Calculated properties

compound & symmetry & system & theory & remark & result \\
\hline
LiY$_4$AgO$_8$ & Cmmm & - & r²SCAN & - & atomic volume 12.5 Å³ per atom \\
AgCrP2S6 & P2/c & - & r²SCAN & not the ground state; doubtful & reciprocal of the direction-averaged inverse hole effective mass 2.016 m₀ \\
SrPd3P & P4mm & - & r²SCAN & - & real part of the relative permittivity at 633 nm 3.5; ε$_2$ at 633 nm 18 \\
BaSrAg2P2 & P-3m1 & at 300 K & r2SCAN+rVV10 & - & phonon thermal conductivity 3.9 W/(m K); lattice thermal conductivity without isotope scattering 4.0 W/(m K); phonon thermal conductivity κ$_{ph}$ in grains of size 100 nm 2.9 W/(m K); thermal diffusivity due to phonons 2.4 mm²/s; constant-volume heat capacity 1.63 MJ/(m³ K); heat-capacity-weighted anharmonic phonon linewidth as a percentage of frequency 1.3 \\
Ta$_5$W$_3$ & Cmmm & - & r²SCAN & - & (ρλ)_max (worst transport axis) 7.91 ×10⁻¹⁶ Ω m² \\
NaLi$_3$MnN$_3$ & R$\bar{3}$ & - & r²SCAN & - & electronic DOS at the Fermi energy 0.32 per eV per atom \\
orthorhombic PrScO$_3$ & - & at 600 K & r²SCAN & - & grain-interior phonon thermal conductivity parallel to a at 100 nm grain size 2.1 W/(m K); intragranular κ$_{lat}$ along the b axis (grain size 100 nm) 2.2 W/(m K); phonon thermal conductivity in the c direction inside one 100 nm grain 2.3 W/(m K) \\
orthorhombic La2S5U & Pnma & - & r2SCAN shifted to the HSE06 gap & - & calculated onset energy in excess of the band gap E$_g$ 0.13 eV; direct optical absorption onset E$_{onset}$ at 10 μm⁻¹ 3.44 eV; optical absorption coefficient for vertical transitions at a wavelength of 589 nm 2.2 per μm; ideal solar cell efficiency for a 0.5 μm thick absorber with direct absorption only 26.0 % \\
CsSCN & Pnma & (010) surface & r2SCAN+rVV10 & - & surface formation energy 0.19 J/m^2 \\
La$_2$NiGe$_3$ & P6/mmm & - & r²SCAN & - & (ρλ)_max (worst transport axis) 30.0 ×10⁻¹⁶ Ω m² \\
orthorhombic perovskite CaHfO$_3$ & - & - & r²SCAN & - & u$_{rms}$(Ca) along a at 298 K 0.079 angstrom; root mean square displacement (RMSD) of Ca along the crystallographic b axis at 298 K 0.090 angstrom; Ca c-axis RMS displacement at 298 K 0.081 angstrom; u$_{rms}$(Hf) along a at 298 K 0.054 angstrom; root mean square displacement (RMSD) of Hf along the crystallographic b axis at 298 K 0.055 angstrom; Hf c-axis RMS displacement at 298 K 0.056 angstrom \\
LaMnN$_2$ & P1 & - & r²SCAN & - & compression modulus 125 GPa \\
CuIn$_{27}$As$_{27}$I & R3 & - & HSEsol & - & atomic volume 27.7 Å³ per atom \\
Y6GeC2S3 & C2/m & - & r²SCAN & metallic, and in good metals electrons carry most of the heat & Pugh's ratio B/G 1.43; compressional wave velocity 6.11 km/s; transverse sound velocity 3.68 km/s; Debye sound velocity v$_D$ 4.06 km/s; θ$_{Debye}$ 441 K; lower limit of lattice thermal conductivity 1.0 W/(m K) \\
Ta$_5$Ru & P4/mmm & - & r²SCAN & - & free-carrier plasma frequency 5.97 eV; Fermi velocity v$_F$ (rms) 5.77 ×10⁵ m/s; ρ·λ 8.55 ×10⁻¹⁶ Ω m²; lowest Drude plasma frequency 4.02 eV; maximum plasma frequency 6.74 eV; resistivity–mean free path product along the best axis 6.58 ×10⁻¹⁶ Ω m² \\
Nb$_4$BSe$_5$ & C2/m & - & r²SCAN & - & partial DOS of Nb 4d states at E$_F$ per eV and Nb atom 0.36; partial DOS of B 2p states at E$_F$ per eV and B atom 0.029; partial DOS of Se 4p states at E$_F$ per eV and Se atom 0.096 \\
CaZnOSe & P6$_3$mc & - & r²SCAN & - & max. k_t² 3.1 %; piezoelectric charge coefficient d$_{33}$ along the direction of its maximum 7.8 pC/N; maximum longitudinal piezoelectric stress coefficient 0.60 C m⁻²; maximum e$_{31}$,f 0.76 C m⁻²; maximum longitudinal piezoelectric voltage coefficient 71.0 mV m/N; (e$_{31}$,f²/ε)_max 5.7 GPa \\
HIO$_3$ & P2$_1$2$_1$2$_1$ & - & r2SCAN+rVV10 and r2SCAN & - & single-crystal elastic constant C11 41.9 GPa; single-crystal elastic constant C12 22.9 GPa; single-crystal elastic constant C13 13.6 GPa; single-crystal elastic constant C22 73.5 GPa; single-crystal elastic constant C23 11.8 GPa; single-crystal elastic constant C33 56.5 GPa \\
L12 Fe$_3$Ga & - & Li replacing Fe (LiFe), 1 in 24 & r²SCAN & - & electronic DOS in a window of about ±0.4 eV centered on the Fermi energy 0.438 states/eV per atom; spin polarisation near the Fermi level -42.96 %; net spin magnetic moment per cell 55.18 Bohr magnetons; largest local magnetic moment (spin contribution) 2.563 Bohr magnetons \\
ScIrZn2 & I4/mmm & - & r²SCAN & - & electronic DOS at the Fermi energy 0.31 per eV per atom \\
cubic CoAl (110)/cubic Si (110) interface & - & - & r2SCAN+rVV10 with HSE06 band edges & this method failed a lab check: a barrier's change between two metals on one substrate & n-type Schottky barrier height 0.52 eV; p-type Schottky barrier height 0.60 eV \\
SrLaFeVO$_6$ & P1 & - & r2SCAN+U & - & occupation n_5d per La atom 1.2; La 5d-band center vs. VBM (occupied states) -4.03 eV; occupation n_4f per La atom 0.2; La 4f-band center vs. VBM (occupied states) -3.07 eV; occupation n_3d per Fe atom 5.6; Fe 3d-band center vs. VBM (occupied states) -6.58 eV \\
W5Mo & C2/m & +2.4% biaxial strain in the (100) plane & EAM (force field) & - & atomic volume 16.4 Å³ per atom \\
Mo0.619Cr0.381Si2 & P6222 & random alloy & r²SCAN & - & atomic volume 12.7 Å³ per atom \\